[MACE-MPA-0 (machine-learned potential)] TiTaNbRu3 in P4mm: elastic constant C44 = 42.11 GPa, νH = 0.357, longitudinal sound velocity vl (polycrystalline) = 5.097 km/s, transverse acoustic velocity vT in polycrystalline form = 2.405 km/s, ΘD (elastic) = 322.5 K
[MACE-MPA-0 (machine-learned potential)] Sn3CGe2 in I-4m2: elastic constant C44 = 33.97 GPa, νH = 0.323, theoretical Vickers hardness (Hv, empirical model) = 4.304 GPa, longitudinal sound velocity vl (polycrystalline) = 4.313 km/s, transverse acoustic velocity vT in polycrystalline form = 2.207 km/s, ΘD (elastic) = 254.2 K
[PET-OMAD-S (machine-learned potential)] CaCd2Sb2 in P-3m1: elastic constant C44 = 12.03 GPa, νH = 0.316, longitudinal sound velocity vl (polycrystalline) = 3.348 km/s, transverse acoustic velocity vT in polycrystalline form = 1.735 km/s, ΘD (elastic) = 190.8 K
[PBEsol] RhIn2 in Fm-3m: elastic constant C44 = 32.06 GPa, νH = 0.366, longitudinal sound velocity vl (polycrystalline) = 4.120 km/s, transverse acoustic velocity vT in polycrystalline form = 1.892 km/s, ΘD (elastic) = 231.4 K
[MACE-MPA-0 (machine-learned potential)] FeCo2PdN in P4/mmm: elastic constant C44 = 95.64 GPa, νH = 0.291, longitudinal sound velocity vl (polycrystalline) = 5.812 km/s, transverse acoustic velocity vT in polycrystalline form = 3.156 km/s, ΘD (elastic) = 473.9 K
[PET-OMat-S (machine-learned potential)] VSi4C5 in P3m1: elastic constant C44 = 84.61 GPa, νH = 0.241, longitudinal sound velocity vl (polycrystalline) = 10.37 km/s, transverse acoustic velocity vT in polycrystalline form = 6.055 km/s, ΘD (elastic) = 906.6 K
[PET-OMAD-S (machine-learned potential)] Zr2Ti2BiSb in I4mm: elastic constant C44 = 31.85 GPa, νH = 0.342, longitudinal sound velocity vl (polycrystalline) = 4.401 km/s, transverse acoustic velocity vT in polycrystalline form = 2.158 km/s, ΘD (elastic) = 263.5 K
[MACE-MPA-0+D3(BJ) (machine-learned potential)] BaZnOTe in P6_3mc: elastic constant C44 = 24.68 GPa, νH = 0.299, longitudinal sound velocity vl (polycrystalline) = 3.751 km/s, transverse acoustic velocity vT in polycrystalline form = 2.010 km/s, ΘD (elastic) = 227.3 K